Simulation summary

GGA-PBEsol run on SiSe2 in P3_221, No. 154 finished: bulk modulus B_0 = 28 GPa
r²SCAN+U run on CoHfF6 in P-1 finished: bulk modulus B_0 = 87 GPa
GGA-PBE run on CeIrCuGe2 in P4/nmm, No. 129 finished: bulk modulus B_0 = 121 GPa
PET-OMAD-S (machine-learned potential) run on CuAu-ordered GaAlN2 in P-4m2 finished: bulk modulus B_0 = 188 GPa
GGA-PBEsol run on InBNSb in R3m, No. 160 finished: bulk modulus B_0 = 96 GPa
r²SCAN run on LiYb2ZnSnSb in P3m1, no spin finished: bulk modulus B_0 = 49 GPa
PET-OMat-S (machine-learned potential) run on TiMoC in P3m1 (remark: doubtful: the cell is unstable against strain in DFT) finished: bulk modulus B_0 = 210 GPa
LDA run on KNbO2 in P6_3/mmc, No. 194 finished: bulk modulus B_0 = 169 GPa
r²SCAN+rVV10 run on Cs2KBiF6 in I4/m, No. 87 finished: bulk modulus B_0 = 36 GPa
GGA-PBEsol run on Mg3PbSe4 in P-43m finished: bulk modulus B_0 = 43 GPa
r²SCAN run on spinel MgSc2Se4 in Fd-3m finished: bulk modulus B_0 = 63 GPa
r²SCAN+rVV10 run on Ba2PdO2Cl2 in I4/mmm finished: bulk modulus B_0 = 69 GPa